Q: What does PET-OMAD-S (machine-learned potential) give for CaMg2AsBi in P3m1?
A: The unit-cell volume (Z = 1) is 130.5 Å³.

Q: What does r2SCAN give for spinel MnCr2S4 in Fd-3m?
A: The unit-cell volume is 1032 Å³ and the number of formula units Z is 8.

Q: What does r²SCAN+rVV10 give for Ag1 Mg3 O12 P2 Pd1 V1 in C2/c?
A: The unit-cell volume is 895.2 Å³ and the number of formula units Z is 4.

Task: estimate the r2SCAN result for Ag1 Fe2 Ni4 Pt1 in P4/mmm.
Answer: unit-cell volume (8 atoms) 99.17 Å³

Task: estimate the HSE06 result for Ca3 Ge1 O1 in Imma.
Answer: unit-cell volume (Z = 4) 420.3 Å³ and volume per atom 21.01 Å³

Q: What does LAK give for Al2 B1 P3 in I-4m2?
A: The unit-cell volume is 211.7 Å³ and the number of atoms in the cell is 12.

Q: What does PET-MAD-S 1.6 (machine-learned potential) give for Co1 Ge1 Ir1 Si1 in P21?
A: The unit-cell volume (Z = 2) is 103.3 Å³ and the volume per atom is 12.91 Å³.

Task: estimate the PBE+U result for As3 Co1 O9 Rb1 in P1.
Answer: unit-cell volume 452.2 Å³ and number of formula units Z 2